δ-AuSn (#194), +3% uniaxial strain along [1-100], other dimensions held | HISS | lowest zone-centre optic mode frequency (negative when imaginary) 45.39 cm^-1
CsRbMg2SbP (P-3m1) | SOGGA | me* 0.14 m_0
BaSrZn2Sn2 (P-3m1) | r²SCAN | theoretical band gap Eg 0.00 eV
tetragonal Ti5CoNi4 (#123) | r²SCAN | density of states at the Fermi level 0.87 per eV per atom
Sn2O3 (C2/m) | r2SCAN+rVV10 | band gap pressure coefficient -130 meV/GPa | theoretical slope of Eg versus the natural logarithm of volume 3.40 eV | theoretical change in the smallest direct energy gap per unit volumetric strain 4.16 eV | B 26.2 GPa
ZrMg2Ga (I4/mmm) | r²SCAN | ΔHf -0.12 eV per atom
monoclinic C6H14N2O9 (#15) | r2SCAN+rVV10 | 2p orbital population per N atom (occupied states) 3.9 | occupied N 2p band centre relative to the VBM -6.75 eV
Dy3AlC (Pm-3m) | r2SCAN+SOC (remark: The undoped crystal's own electrons and holes change the coefficient by 10 μV/K or more up to 10²⁰ per cm³ at 300 K, up to 10²¹ at 600 K and up to 10²¹ at 900 K, and the second set's often at heavier doping and lower temperature too. Those values, of which some even have their sign reversed, hang on the overlap, and on giving electrons and holes the same relaxation time. r2SCAN can close a real gap. In the DFT code and without spin-orbit coupling, HSE06 gives these bands no gap) | σ/τ at zero doping and T = 300 K 10 ×10¹⁸ per Ω m s | σ/τ at zero doping and T = 600 K 16 ×10¹⁸ per Ω m s | σ/τ at zero doping and T = 900 K 24 ×10¹⁸ per Ω m s
AlB2-type chromium diboride | revPBE+D3 | ΔHf -0.43 eV per atom [observed: formation enthalpy = -125.4 kJ/mol (298 K)]
melt-quenched amorphous SnO2–Ga2O3–Al2O3–ZnO (61 mol% SnO2, 12.8 mol% Ga2O3, 9.1 mol% Al2O3, 17.1 mol% ZnO) | r2SCAN+rVV10 (remark: a learned potential made the glass) | mass density 5.838 g/cm^3 | E 135.180 GPa | average cation coordination number 5.239 | bond length averaged over all bonds 1.993 Å | formation energy -1.980 eV per atom
Tl2Mo4O13 (P31c) | r2SCAN+U | net magnetization 0.00 μB/atom
orthorhombic SrSn(010)/cubic zinc selenide (110) contact | r2SCAN+rVV10 with HSE06 band edges (remark: this method failed a lab check: a barrier's change between two metals on one substrate) | Schottky barrier Φn 0.351 eV | Schottky barrier Φp 1.99 eV
Fe2IrPt5 (Pbam) | r²SCAN | principal component of the electric field gradient at the iron site -0.39 ×10²¹ V/m²
β-triuranium octoxide | MACE-MPA-0 (machine-learned potential) | structural energy difference relative to the Cmmm form 4.60 meV/atom
cubic Co2MnSn(110)/cubic zinc aluminate (110) contact | r2SCAN+rVV10 with HSE06 band edges (remark: this method failed a lab check: a barrier's change between two metals on one substrate) | Schottky barrier Φn 2.57 eV | Schottky barrier Φp 3.47 eV
cubic La2CoGa6 (#225), double counting: fixed, bands: r2scan, kelvin: 600 | r2SCAN+DMFT at 600 K with a fixed double counting | spectral weight on magnetic ions normalised to the total at the poorer edge of the DMFT energy gap, assigned 0 if there is no gap or a broad band sets it 0.00 %